First-principles data

## CaMg₂Mn₂O₇ (space group Cmc2₁)
DFT (r2SCAN) results
remark: another spin order may be lower
magnetic moment: 6.0 μB per formula unit

## La₂Ir₂In (space group Cmmm)
DFT (r2SCAN) results
magnetic moment: 0.00 μB per formula unit

## GeSi₁₁C₁₂ (space group P3m1)
HSE06+D3 results
magnetic moment: 0.00 μB per formula unit

## V₆AsP (space group F4₁32)
DFT (r2SCAN) results
magnetic moment: 0.00 μB per formula unit

## Co₂InCu (space group Cm)
DFT (PBEsol) results
remark: another spin order may be lower
magnetic moment: 2.62 μB per formula unit

## Eu₂Fe₄P₃As (space group Amm2)
PBE+U results
remark: another spin order may be lower
magnetic moment: 13.89 μB per formula unit

## CsZn₂AlTe₄ (space group Ama2)
HSEsol results
magnetic moment: 0.00 μB per formula unit

## KAlF3 (space group Fm-3m)
DFT (r2SCAN) results
magnetic moment: 0.00 μB per formula unit

## CsTiSe₂ (space group C2/c)
MGGAC results
remark: other calculations of this phase find no net moment
magnetic moment: 1.00 μB per formula unit

## CaMgFeTe₃ (space group P1)
DFT (r2SCAN) results
magnetic moment: 0.00 μB per formula unit

## Ni2In-type MnFeGe
r2SCAN+SOC results
remark: other calculations of this phase find no net moment
magnetic moment: 5.86 μB per formula unit

## CaGa₂Se₂S₂ (space group Cccm)
DFT (r2SCAN) results
magnetic moment: 0.00 μB per formula unit